First-principles data

formula	space group	system	theory	average lattice thermal conductivity at 300 K from the Boltzmann transport equation with r2SCAN+U [W/(m·K)]	smallest eigenvalue of the κ$_{lat}$ tensor (r2SCAN+U, T = 300 K) [W/(m·K)]	maximum-to-minimum directional phonon thermal conductivity ratio at 300 K from r²SCAN+U	mean phonon Γ/ω (r2SCAN+U, 300 K) [%]	proportion of κ$_{lat}$ due to intermode phonon tunnelling at 300 K (Boltzmann transport, r²SCAN+U) [%]
CuNaO$_2$	No. 12	temperature: 300	Boltzmann equation in r2SCAN+U	18.51	5.88	6.8	1.8	1.15